Mg₂SiTe₂Se₂ (Fmm2); r2SCAN+D4; volume of the conventional unit cell (Z = 4): 844.4 Å³
MgPt₂In (I4/mmm); LDA; volume of the conventional unit cell (8 atoms): 127.5 Å³
KLaCo₂O₅ (P4/mmm); r2SCAN+U+rVV10; volume of the conventional unit cell (9 atoms): 115.9 Å³
NbC (P6₃/mmc); PBEsol; volume of the conventional unit cell (4 atoms): 46.39 Å³